With r2SCAN+rVV10, we obtain for VFeSb (110) deposited on TaON (111) a work of separation of 2.55 J/m², a shortest distance across of 1.85 Å and an interface dipole of -0.660 eV.
With r2SCAN+rVV10, we obtain for Pnma GeS(100) on Cmc21 BaZnF4(010), fit 2 a work of separation of 0.364 J/m², a shortest distance across of 2.66 Å and an interface dipole of 0.207 eV.
With r2SCAN+rVV10, we obtain for RhSi (100) deposited on ZnP2 (001) (remark: this method failed a lab check: work of separation) a work of separation of 1.35 J/m².
Calculations on La4Ti3O12 (0001) deposited on PbTe (111) with r2SCAN+rVV10 yield a work of separation of 0.74 J/m², a shortest distance across of 2.37 Å and an interface dipole of -1.25 eV.
With r2SCAN+rVV10, we obtain for Ba3SnO (110) deposited on InS (100) (remark: this method failed a lab check: work of separation) a work of separation of 1.14 J/m².
With r2SCAN+rVV10, we obtain for a Ni (111) coating on KCl (001) (remark: this method failed a lab check: a work of adhesion's change between two substrates) a work of separation of 0.430 J/m², a work of adhesion (at most twice the metal's surface energy) of 0.433 J/m² and a contact angle of 146 degrees.
With r2SCAN+rVV10, we obtain for ZnWO4 (010) deposited on NaHF2 (01-12) a work of separation of 0.396 J/m², a shortest distance across of 2.23 Å and an interface dipole of 0.641 eV.
With r2SCAN+rVV10, we obtain for Pd3Sn (111) deposited on Pd2Si (11-21) a work of separation of 2.87 J/m², a shortest distance across of 2.33 Å and a contact potential of -0.29 eV.
With r2SCAN+rVV10, we obtain for Sc3InN (100) deposited on KCl (100) (remark: this method failed a lab check: work of separation) a work of separation of 0.697 J/m².
With r2SCAN+rVV10, we obtain for HoTl (110) deposited on TlSe (211) (remark: this method failed a lab check: work of separation) a work of separation of 2.37 J/m².
With r2SCAN+rVV10, we obtain for a Ca (111) coating on Y-terminated YB2 (11−21) a work of separation of 1.24 J/m², a work of adhesion (at most twice the metal's surface energy) of 1.12 J/m², a contact angle of 0 degrees and a spacing of 2.22 Å.
Calculations on Im-3m Na(110) on P63/mmc Cr2AlC(10-10), fit 3 with r2SCAN+rVV10 yield a work of separation of 1.10 J/m², a shortest distance across of 2.57 Å and a contact potential of -1.44 eV.
Calculations on Ag (100) deposited on Si3Ge (210) [diamond structure (310)] with r2SCAN+rVV10 (remark: this method failed a lab check: work of separation) yield a work of separation of 1.86 J/m².
With r2SCAN+rVV10, we obtain for NbTe4 (110) deposited on Nb2O5 (001) (remark: this method failed a lab check: work of separation) a work of separation of 0.221 J/m².
With r2SCAN+rVV10, we obtain for NdPdBi (110) deposited on BiSe2 (100) a work of separation of 1.62 J/m², a shortest distance across of 2.63 Å and an interface dipole of -1.72 eV.
With r2SCAN+rVV10, we obtain for Cu(001) on AlN(10−10) (wurtzite structure) (remark: this method failed its lab check) a work of separation of 2.22 J/m², a work of adhesion (at most twice the metal's surface energy) of 2.22 J/m² and a contact angle of 84 degrees.
With r2SCAN+rVV10, we obtain for Nb3Te (110) deposited on Cu (100), coincidence cell 2 a work of separation of 4.00 J/m², a shortest distance across of 2.57 Å and a contact potential of -0.982 eV.
With r2SCAN+rVV10, we obtain for P63/mmc Zr(0001) on P63mc MoN(11-20) a work of separation of 4.60 J/m², a shortest distance across of 2.09 Å and a contact potential of 0.22 eV.
Calculations on Ta3AlC2 (0001) deposited on KLaO2 (10-14) with r2SCAN+rVV10 (remark: this method failed a lab check: work of separation) yield a work of separation of 1.25 J/m².
With r2SCAN+rVV10, we obtain for SiGe (110) deposited on CuInS2 (110) a work of separation of 1.97 J/m², a shortest distance across of 2.23 Å and an interface dipole of 0.242 eV.
With r2SCAN+rVV10, we obtain for YB4 (100) deposited on ZrGe (001) a work of separation of 2.98 J/m², a shortest distance across of 2.36 Å and a contact potential of -0.01 eV.
Calculations on Bi3Se4 (0001) deposited on Cu (111), coincidence cell 2 with r2SCAN+rVV10 yield a work of separation of 1.33 J/m², a shortest distance across of 2.37 Å and a contact potential of -0.121 eV.
With r2SCAN+rVV10, we obtain for BaTiF6 (01-12) deposited on InBO3 (10-14) a work of separation of 0.93 J/m², a shortest distance across of 2.13 Å and an interface dipole of -0.13 eV.
With r2SCAN+rVV10, we obtain for Ag2BaS2 (10-11) deposited on cubic SrZrO3 (100) a work of separation of 1.33 J/m², a shortest distance across of 2.64 Å and an interface dipole of 0.55 eV.